| Formula | Symmetry | Functional | Result |
|---|---|---|---|
| TlAu3S2 | C2/m | GGA-PBE | unit cell volume (Z = 4) 652.2 Å³ |
| RbLuF4 | Cmcm | r²SCAN | cell volume 480.7 Å³; number of formula units Z 4; volume per atom 20.03 Å³ |
| tetragonal BSi2P | I-42d | LDA | volume of the conventional unit cell 238.5 Å³; number of formula units Z 4; volume per atom 14.91 Å³ |
| monoclinic HgNbO3 | C2/m | r²SCAN+D4 | unit cell volume (20 atoms) 345.4 Å³ |
| trigonal NaLiMgS2 | P3m1 | r²SCAN | unit cell volume (Z = 1) 96.66 Å³ |
| orthorhombic Ca4BiSbO | Cmcm | GGA-PBE | unit cell volume 741.5 Å³; number of atoms in the cell 28 |
| trigonal In2AlSb3 | P3m1 | r²SCAN | unit cell volume 199.4 Å³; number of formula units Z 1; volume per atom 33.23 Å³ |
| monoclinic CaNdCrO4 | C2/m | PBE+U | unit-cell volume 363.7 Å³; number of formula units Z 4 |
| NaCl-type LaS | - | r²SCAN | conventional cell volume 203.7 Å³; number of atoms in the cell 8 |
| orthorhombic V5Sn | Cmmm | r²SCAN | volume of the conventional unit cell 173.9 Å³; number of formula units Z 2; volume per atom 14.49 Å³ |
| monoclinic Pb2MgSnSe2S2 | Pm | PET-MAD-S 1.6 (machine-learned potential) | cell volume V 611.1 Å³; number of formula units Z 3 |
| tetragonal Cs5AgCl4 | I4/mmm | GGA-PBEsol | unit-cell volume (20 atoms) 851.7 Å³ |